lanthanum manganese iridium arsenide La2MnIr3As4 in P-4m2 by DFT-r2SCAN → ΔH_f -0.91 eV/atom
CdZn3SnO6 in R3m by SevenNet-0+D3(BJ) (machine-learned potential) → ΔH_f -1.39 eV/atom
Pr2RuCd4 in P4/nmm by DFT-r2SCAN → ΔH_f -0.28 eV/atom
LaCoNiP2 in I-4m2 by r2SCAN+rVV10 (remark: doubtful: it includes the strain energy of another functional's geometry) → ΔH_f -1.06 eV/atom
Ba3Ag2Zn4 intermetallic in C2/m by PET-OMAD-S (machine-learned potential) → ΔH_f -0.19 eV/atom
In5Ga2P5As2 in R3m by DFT-HSE06 → ΔH_f -0.36 eV/atom
BaAg2GeSe2S2 in C2 by r2SCAN+rVV10 → ΔH_f -0.88 eV/atom
Sc2PtCu intermetallic in Fm-3m by DFT-r2SCAN → ΔH_f -0.84 eV/atom
MgHgO2 in R-3m by r2SCAN+rVV10 → ΔH_f -1.74 eV/atom
Ga3Al3P5As in P3m1 by DFT-HSE06 (remark: doubtful: it includes the strain energy of another functional's geometry) → ΔH_f -0.59 eV/atom
Heusler UNi2In by DFT-r2SCAN → ΔH_f -0.17 eV/atom
CoSc2O4 in Fd-3m by r2SCAN+U → ΔH_f -3.14 eV/atom
bismuth indium sulfide BiIn3S2 in I4/mmm by r2SCAN+rVV10 → ΔH_f -0.37 eV/atom
Ga2PSb in I-42d by DFT-r2SCAN → ΔH_f -0.34 eV/atom
barium palladium oxide BaPdO3 in R-3 by DFT-HSE06 → ΔH_f -1.29 eV/atom
silver manganese vanadium telluride Ag2MnV2Te6 in C2/m by r2SCAN+rVV10 → ΔH_f -0.32 eV/atom
In4Ga intermetallic in P-1 by DFT-r2SCAN → ΔH_f 0.04 eV/atom
VOF3 in P2_1/c by r2SCAN+rVV10 → ΔH_f -2.88 eV/atom
CaCoBN in P4/nmm by DFT-r2SCAN → ΔH_f -0.83 eV/atom
Hf3TiRh2 intermetallic in P4/mmm by DFT-r2SCAN → ΔH_f -0.62 eV/atom
strontium oxide SrO in R-3m by DFT-r2SCAN → ΔH_f -2.91 eV/atom; vs observed: SrO (Fm-3m): formation enthalpy -590.4 kJ/mol (298 K)
Mg2Ni2Zn intermetallic in Immm by DFT-r2SCAN → ΔH_f -0.16 eV/atom
praseodymium platinum fluoride PrPtF7 in P2_1/c by DFT-r2SCAN → ΔH_f -2.82 eV/atom
GaH3 in Immm by SevenNet-l3i5 (machine-learned potential) (remark: doubtful: it includes the strain energy of another functional's geometry) → ΔH_f 0.22 eV/atom
RbNiAsF6 in P3 by DFT-r2SCAN → ΔH_f -2.34 eV/atom
LaNiRu in Imma by DFT-r2SCAN → ΔH_f -0.24 eV/atom
ScNi2Zn intermetallic in Fm-3m by DFT-r2SCAN → ΔH_f -0.40 eV/atom
sodium zinc phosphide NaZnP in P4/nmm by RPA@r2SCAN → ΔH_f -0.54 eV/atom
Tl2AgGeBr5 in Cmc2_1 by r2SCAN+rVV10 → ΔH_f -0.70 eV/atom
Hg2SbBr in Pmma by r2SCAN+rVV10 → ΔH_f -0.22 eV/atom
La3Pt7Pd2 intermetallic in R-3m by DFT-HSE06 → ΔH_f -1.07 eV/atom
PtPd intermetallic in P-6m2 by RPA@r2SCAN (remark: doubtful: it includes the strain energy of another functional's geometry) → ΔH_f 0.01 eV/atom